Calculated properties

r2SCAN+rVV10 gives Na3PmTb2Te6 (C2/m) a mh* along a of 0.39 m₀, a hole effective mass along b of 0.39 m₀ and a mh* (⊥ ab plane) of 2.2 m₀.

r2SCAN gives CuMgO7P2 (P21/c) a hole effective mass mh* at 14° to the [10−1] axis of 24 m₀, a hole effective mass mh* at 3° to the [101] axis of 41 m₀ and a hole effective mass along b of 42 m₀.

r2SCAN+rVV10 predicts that C3H2AgN3O3 (P21/c) has a hole effective mass mh* at 2° from [100] of 4.5 m₀ and a hole effective mass along b of 32 m₀.

r2SCAN gives K2GeTeO6 (R3) an effective mass of holes in the a–b plane of 7.2 m₀ and a mh* along c of 38 m₀.

r2SCAN gives H5K3O14P4 (C2/c) a hole effective mass along b of 9.2 m₀ and a mh* along c of 10 m₀.

r2SCAN+rVV10 gives LaNp2Rb3Te6 (C2/m) a hole effective mass mh* at 8° from [100] of 0.59 m₀, a hole effective mass along b of 0.88 m₀ and an effective mass of holes at 8° to the ab-plane normal of 2.4 m₀.

r2SCAN+rVV10 gives CsAgPSe3 (P21/c) a hole effective mass along b of 0.75 m₀, a hole effective mass at 6° from the normal to the bc plane of 1.5 m₀ and a hole effective mass at 6 degrees from the crystallographic c direction of 2.6 m₀.

r2SCAN+U predicts that Co2F8MgPb (P2/m) has a hole effective mass mh* at 13° from [100] of 1.9 m₀, an effective mass of holes at 13° to the ab-plane normal of 2.1 m₀ and a hole effective mass along b of 3.9 m₀.

r2SCAN+rVV10 predicts that C17H18ClNO (P-1) has a mh* along c of 4.1 m₀.

r2SCAN+rVV10 predicts that Au2Te4ThTl2 (C2/m) has a hole effective mass along b of 0.67 m₀, a hole effective mass mh* at 10° to the [10−1] axis of 1.8 m₀ and a hole effective mass mh* at 25° to the [101] axis of 3.7 m₀.

r2SCAN predicts that N2ScY (P4/mmm) has an effective mass of holes in the a–b plane of 0.51 m₀ and a mh* along c of 0.42 m₀.

r2SCAN+U gives layered lithium chromium oxide (R-3m) an effective mass of holes in the a–b plane of 3.5 m₀ and a mh* along c of 4.1 m₀.

r2SCAN+rVV10 gives Cl8H2PuSr (C2/m) a hole effective mass mh* at 9° to the [101] axis of 5.0 m₀, a hole effective mass mh* at 3° to the [10−1] axis of 11 m₀ and a hole effective mass along b of 15 m₀.

r2SCAN gives Ag2F9Fr3 (P-3m1) an effective mass of holes in the a–b plane of 7.9 m₀.

r2SCAN predicts that Cl2Cs3F6Sb (C2/m) has a mh* along c of 6.7 m₀, a hole effective mass along b of 14 m₀ and a mh* along a of 21 m₀.

r2SCAN+rVV10 gives BF5Sn (Cc) a hole effective mass along b of 1.3 m₀, a hole effective mass at 5 degrees from the crystallographic c direction of 1.8 m₀ and a hole effective mass at 5° from the normal to the bc plane of 3.6 m₀.

r2SCAN+U gives CoO6TeTi (P-31c) an effective mass of holes in the a–b plane of 5.0 m₀ and a mh* along c of 37 m₀.

r2SCAN+U gives As2FeK2O8 (P-3) a mh* along c of 34 m₀.

r2SCAN gives CsNaMoO4·2H2O (P212121) a hole effective mass along b of 15 m₀, a mh* along a of 26 m₀ and a mh* along c of 27 m₀.

r2SCAN gives FInO3Sr2 (P4/nmm) an effective mass of holes in the a–b plane of 0.58 m₀.

r2SCAN+U+rVV10 gives CrF6H8N2 (P-3m1) an effective mass of holes in the a–b plane of 15 m₀ and a mh* along c of 12 m₀.

r2SCAN predicts that indium oxyfluoride (Fddd) has a hole effective mass along b of 0.72 m₀, a mh* along a of 0.77 m₀ and a mh* along c of 4.5 m₀.

r2SCAN+rVV10 predicts that Cs2MnSiS4 (Fddd) has a mh* along a of 8.8 m₀ and a hole effective mass along b of 21 m₀.

r2SCAN+rVV10 gives I4KLa (P2/m) a hole effective mass at 5° from the normal to the bc plane of 0.77 m₀, a hole effective mass at 5 degrees from the crystallographic c direction of 2.7 m₀ and a hole effective mass along b of 3.2 m₀.

r2SCAN+U+rVV10 predicts that Br5CoFr3 (I4/mcm) has an effective mass of holes in the a–b plane of 2.4 m₀ and a mh* along c of 17 m₀.

r2SCAN predicts that RbHgF4 (C2/c) has a hole effective mass along b of 11 m₀ and a mh* along c of 11 m₀.